Within r2SCAN+rVV10, amorphous SiBaAlON (28.2 at.% Si, 7.7 at.% Ba, 6.8 at.% Al, 23.5 at.% O and 33.8 at.% N) (remark: a learned potential made the glass) is found to have a vibrational entropy S_vib at room temperature of 1.76 k_B per atom and a ZPVE of 96.7 meV/atom. amorphous aluminum hafnium niobium oxide (Hf/(Al+Hf+Nb) = 0.23, Nb/(Al+Hf+Nb) = 0.07) was studied in r2SCAN+rVV10 (remark: a learned potential made the glass), where its vibrational entropy S_vib at room temperature equals 1.83 k_B per atom and its ZPVE equals 83.8 meV/atom. amorphous silicon germanium zirconium oxide (Si0.63Ge0.25Zr0.12O2) was studied in r2SCAN+rVV10 (remark: a learned potential made the glass; the cells have voids), where its vibrational entropy S_vib at room temperature equals 1.94 k_B per atom and its ZPVE equals 94.0 meV/atom. amorphous SiCN (atomic ratio Si:C:N = 89:6:5, ρ = 2.272 g/cm³) was studied in r2SCAN+rVV10 (remark: a learned potential made the glass), where its vibrational entropy S_vib at room temperature equals 2.30 k_B per atom and its ZPVE equals 64.8 meV/atom. Within r2SCAN+rVV10, amorphous tantalum aluminum zirconium oxide (Al/(Ta+Al+Zr) = 0.25, Zr/(Ta+Al+Zr) = 0.07) (remark: a learned potential made the glass) is found to have a vibrational entropy S_vib at room temperature of 2.27 k_B per atom and a ZPVE of 75.7 meV/atom. amorphous Fe70B18Mo12 was studied in r2SCAN (remark: a learned potential made the glass), where its vibrational entropy S_vib at room temperature equals 3.04 k_B per atom and its ZPVE equals 47.4 meV/atom. Within r2SCAN+rVV10, amorphous hafnium aluminum zirconium oxide (Al/(Hf+Al+Zr) = 0.19, Zr/(Hf+Al+Zr) = 0.1) (remark: a learned potential made the glass) is found to have a vibrational entropy S_vib at room temperature of 2.30 k_B per atom and a ZPVE of 71.4 meV/atom. amorphous AlSiCaON (16.6 at.% Al, 16.6 at.% Si, 8.3 at.% Ca, 42 at.% O and 16.4 at.% N) was studied in r2SCAN+rVV10 (remark: a learned potential made the glass), where its vibrational entropy S_vib at room temperature equals 1.71 k_B per atom and its ZPVE equals 93.2 meV/atom. Ta–Ni glass (51 at.% Ta and 49 at.% Ni) was studied in r2SCAN (remark: a learned potential made the glass), where its vibrational entropy S_vib at room temperature equals 4.28 k_B per atom and its ZPVE equals 29.2 meV/atom. Co–B–P glass (71 at.% Co, 9 at.% B and 20 at.% P) was studied in r2SCAN (remark: a learned potential made the glass), where its vibrational entropy S_vib at room temperature equals 3.07 k_B per atom and its ZPVE equals 46.9 meV/atom. Within r2SCAN+rVV10, amorphous tin zinc gallium oxide (Zn/(Sn+Zn+Ga) = 0.39, Ga/(Sn+Zn+Ga) = 0.22) (remark: a learned potential made the glass) is found to have a vibrational entropy S_vib at room temperature of 2.50 k_B per atom and a ZPVE of 65.6 meV/atom. amorphous Ge–S (33 at.% Ge and 67 at.% S) was studied in r2SCAN+rVV10 (remark: a learned potential made the glass), where its vibrational entropy S_vib at room temperature equals 3.66 k_B per atom and its ZPVE equals 42.9 meV/atom.